Computed values

| compound | space group | functional | mean distance from Ir to its 12 nearest neighbours [Å] | mean distance from Co to its 12 nearest neighbours [Å] |
|---|---|---|---|---|
| V3CoIr2 | C2/m, #12 | r2SCAN | 2.648 | 2.620 |